Simulation summary

1. trigonal KZnPuCl₆ (space group P-31c, no. 163): r2SCAN+rVV10 electron density of states mass 14 m_e, effective density of conduction states at 300 K 1.4e+21 per cm³, distance to the next conduction band of its spin 0.00 eV, distance to the conduction bottom of the other spin 1.64 eV, hole density of states mass 25 m_e, effective density of valence states at 300 K 3.1e+21 per cm³
2. monoclinic GdIn₃S₆ (space group P2₁/m, no. 11): r2SCAN electron density of states mass 0.20 m_e, effective density of conduction states at 300 K 2.3e+18 per cm³, distance to the next conduction band of its spin 0.32 eV, distance to the conduction bottom of the other spin 0.02 eV, hole mass 1.4 m_e, hole density of states mass 2.0 m_e
3. Rb3UF8 (space group I4/mmm): r2SCAN+U electron density of states mass 28 m_e, effective density of conduction states at 300 K 3.8e+21 per cm³, distance to the next conduction band of its spin 0.00 eV, distance to the conduction bottom of the other spin 0.71 eV, hole density of states mass 21 m_e, effective density of valence states at 300 K 2.4e+21 per cm³
4. orthorhombic MnAlGeO₅ (space group Pnnm, no. 58): r2SCAN+U electron density of states mass 7.8 m_e, effective density of conduction states at 300 K 5.5e+20 per cm³, distance to the next conduction band of its spin 0.00 eV, hole mass 2.9 m_e, hole density of states mass 3.4 m_e, effective density of valence states at 300 K 1.6e+20 per cm³